huntite-type HoAl₃B₄O₁₂, free holes | r2SCAN + SOC (remark: The holes are so heavy that they may hop rather than move in bands, which the calculation assumes) | thermopower at 600 K for a doping level of 1e+18 cm⁻³ 900 uV/K | thermopower at 600 K for a doping level of 1e+19 cm⁻³ 703 uV/K | thermopower at 600 K for a doping level of 1e+20 cm⁻³ 505 uV/K | thermopower at 600 K for a doping level of 1e+21 cm⁻³ 311 uV/K
InCdAgSe₃ in Cm, no. 8 | r2SCAN+rVV10 | shear modulus μ 13 GPa | modulus of elasticity 35 GPa
AgSb₄ in P2₁/c, no. 14 | r2SCAN+rVV10 | average QTAIM charge of Ag -0.07 e | average QTAIM charge of Sb 0.02 e
Ba3Pd4Ag2 in C2/m | r2SCAN | average imaginary part of the interband relative permittivity (800–2500 nm) 9.9
Cu₄ZrHf₂Ge₄ in Immm, no. 71 | r2SCAN | interband ε2 at 3 eV 19 | interband ε2 at 5 eV 11
K4CePu3O12 in C2/m | r2SCAN+U | E above hull 47 meV/atom | ρ 6.45 g/cm^3
Y5Si3 in P63/mcm, Co substituting for Si, 1 in 12 | HSE06 (remark: doubtful: it includes the strain energy of another functional's geometry) | substitution energy 3.2 eV
BaHf₄P₆O₂₄ in R-3, no. 148 | r2SCAN | Ba-site Vzz -22.2 ×10²¹ V/m² | Ba-site field-gradient asymmetry parameter 0.00 | Ba quadrupolar coupling constant CQ (absolute value) 127 MHz | maximum barium nuclear quadrupole resonance (NQR) frequency 63.5 MHz | P-site Vzz 0.80 ×10²¹ V/m² | P-site field-gradient asymmetry parameter 0.83
CaMg4Ag5 in P4/mmm | r2SCAN | calculated bandgap energy 0.0 eV
SnCu₂La₂ in Cmmm, no. 65 | r2SCAN | average volume of lanthanum atoms by Bader partitioning 23.6 Å^3 | average volume of copper atoms by Bader partitioning 20.0 Å^3 | average volume of tin atoms by Bader partitioning 34.4 Å^3
VCa₂O₄Cl in Pbcm, no. 57, O-on-Cl antisite defect (O(Cl)), in the growth regime where the defect forms most readily | r2SCAN with HSE06 band edges | formation energy at the VBM for charge state +2 0.12 eV | formation energy at the VBM for charge state +1 0.24 eV | formation energy at the VBM for charge state 0 1.66 eV | formation energy at the VBM for charge state -1 4.24 eV
Zn₃NiBa in Pm-3m, no. 221 | r2SCAN | DOS at EF 0.31 per eV per atom
GdLiO₂ in Pnma, no. 62 | r2SCAN | E above hull 0.0 meV/atom | cohesive energy per atom 5.89 eV/atom | ρ 6.30 g/cm^3
InY₆Ge₂Se₃ in C2/m, no. 12 | r2SCAN+rVV10 | DOS at EF 0.34 per eV per atom
C₁₄H₂₄FeKN₈ in I4/m, no. 87 | r2SCAN+rVV10 | me* (DOS) 14 m_e | 300 K effective density of conduction-band states NC 1.3e+21 cm^-3 | energy separation to the next conduction band of the same spin 3.23 eV | separation between Ec↑ and Ec↓ 2.98 eV | valence-band density-of-states effective mass 20 m_e | valence band effective density of states Nv at 300 K 2.3e+21 cm^-3
CuAg₂PTe₄ in I-4, no. 82, n-type carriers | HSE06 + SOC | thermopower at 300 K for a doping level of 1e+18 cm⁻³ -434 uV/K | thermopower at 300 K for a doping level of 1e+19 cm⁻³ -240 uV/K | thermopower at 300 K for a doping level of 1e+20 cm⁻³ -87 uV/K | thermopower at 300 K for a doping level of 1e+21 cm⁻³ -35 uV/K
RbFeBr3 in C2/c | r2SCAN+U+rVV10 | Rb 4p orbital occupancy per atom 6.0 | mean energy of the filled rubidium 4p states measured from the valence band edge -9.75 eV | Fe 3d orbital occupancy per atom 6.2 | mean energy of the filled iron 3d states measured from the valence band edge -3.47 eV | Br 4p orbital occupancy per atom 5.6 | mean energy of the filled bromine 4p states measured from the valence band edge -1.82 eV
Pm(0001) grown on YH₂(111) | r2SCAN+rVV10 | work of interfacial separation 1.78 J m⁻² | shortest interatomic distance across the interface 2.35 angstrom | contact potential difference Φ(Pm) − Φ(YH₂) 0.447 eV
In₃Nb₄Y₂C₃ in C2/c, no. 15 | r2SCAN | average QTAIM charge of Y 1.67 e | average QTAIM charge of Nb 1.22 e | average QTAIM charge of In -0.80 e | average QTAIM charge of C -1.94 e
Sn₂VTa in I4mm, no. 107 | r2SCAN | ρ 9.386 g/cm^3 | average nearest-neighbor distance 2.778 angstrom | average distance from V to its 13 nearest neighbors 2.960 angstrom | average distance from Ta to its 13 nearest neighbors 2.973 angstrom
Sr5Si2P6 in Pbam, at 600 K | r2SCAN+rVV10 | frequency at 50% cumulative lattice thermal conductivity 56 cm⁻¹ | frequency at 90% cumulative lattice thermal conductivity 185 cm⁻¹
AlTi₂BaO₆ in Cm, no. 8, +2% axial strain along [001] at fixed cross-section | r2SCAN (remark: doubtful) | total energy per atom referenced to zero strain 4.668 meV/atom
Ga₃NiZr₂ in R-3m, no. 166 | WC | DOS within ~0.4 eV of EF 0.816 states/eV per atom
Pd₉TiMg₂ in P4/mmm, no. 123 | HSE06 | DOS within ~0.4 eV of EF 0.594 states/eV per atom
ScLu₃Sb₄ in Pm-3m, no. 221, uniaxial [111] strain of -1.5% | rMS-RPBEl | σ (uniaxial, tension positive) -0.333 GPa
Zn₂PBr in I-42d, no. 122 | perturbation theory (r2SCAN) | optical dielectric constant (AMSET input) 5.8
Ni₃Y₃Sb₄ in I-43d, no. 220 | HSE06 | calculated bandgap energy 0.0 eV
Rh2Se3 in R-3c | r2SCAN | λ_dip (reflectance) 660 nm | reflectance at the dip 49 %
W2Ru3Ir3 in P-6m2, Mo substituting for W (site 1 of 2), 1 in 6 | HSE06 | DOS within ~0.4 eV of EF 0.331 states/eV per atom
anatase TiO₂, N-F pair (NO–FO) | HSE06 (remark: shallow levels aren't counted) | minimum stable charge 0 e
AgCrHfS4 in P2/m | r2SCAN | shear modulus μ 21.8 GPa | modulus of elasticity 58.2 GPa | Poisson's ratio 0.34 | ρ 5.43 g/cm^3 | inverse volume compressibility 56.4 GPa | universal anisotropy 5.1
amorphous HfO₂-SiO₂ (molar ratio 69:31) | r2SCAN+rVV10 (remark: a learned potential made the glass) | cv (harmonic, 100 K) 0.132 J/g·K | cv (harmonic, 150 K) 0.197 J/g·K | cv (harmonic, 200 K) 0.249 J/g·K | cv (harmonic, 250 K) 0.290 J/g·K | cv (harmonic, 300 K) 0.322 J/g·K | cv (harmonic, 400 K) 0.365 J/g·K